First-principles data

1. InBP2 in P-4m2: BLYP (remark: doubtful: the cell and its end members may not have kept one structure) enthalpy of mixing ΔH_mix from the F-43m end members InP and BP 392.2 meV per atom